DFT results

We ran r2SCAN with HSE06 band edges on a Zr-on-Lu substitution in LuY3O6 (lutetium yttrium oxide) (C2, monoclinic) (Wyckoff position 2a (0, 0.5, 0)) and found that its number of unpaired electrons per defect of charge +1 is 0.00, its number of unpaired electrons per defect of charge 0 is 1 and its number of unpaired electrons per defect of charge -1 is 0.00. When F-43m LiZnP(110) on I-42d ZnSnP2(110) is calculated with r2SCAN+rVV10 with HSE06 band edges, the VBM of LiZnP relative to ZnSnP2 is 0.308 eV and the CBM of LiZnP relative to ZnSnP2 is 0.443 eV.